DFT results

Calculations on Bi1 Cl6 Co1 Rb1 (space group P312) (no spin) with vdW-DF (remark: doubtful: it relaxed to a cell whose proportions differ from the given one's by over 8%) yield an energy relative to the ferromagnetically initialized state of 851.2 meV per Co atom.